Computed values

## Eu2Rh3Ga9 [Cmcm]
r2SCAN results
magnetic moment: 0.00 μB/formula unit

## NiCO3 [R-3c]
rVV10 results
remark: in its own antiferromagnetic order
magnetic moment: 0.00 μB/formula unit

## orthorhombic YTaIr2Sb2 [Pmn2_1]
r2SCAN results
magnetic moment: 0.00 μB/formula unit

## hexagonal UAuGa [P6_3/mmc]
PBEsol+D3(BJ)-ATM results
remark: other calculations of this phase find no net moment
magnetic moment: 2.65 μB/formula unit

## tetragonal Tl2VClF5 [I4mm]
HSE06 results
remark: another spin order may be lower
magnetic moment: 1.00 μB/formula unit

## CuCd2InS4 [I-4]
HSE06 results
magnetic moment: 0.00 μB/formula unit

## Be6P3N [Ia-3]
r2SCAN results
magnetic moment: 0.00 μB/formula unit

## V5Ru6Ir [Immm]
r2SCAN results
magnetic moment: 0.00 μB/formula unit